DFT results

Rb3Pt2Hg7 (I4/mmm)
functional: r2SCAN+rVV10
density: 8.63 g/cm³
energy above competing phases: 38 meV/atom
cohesive energy: 1.90 eV/atom
states at Fermi level: 0.29 per eV per atom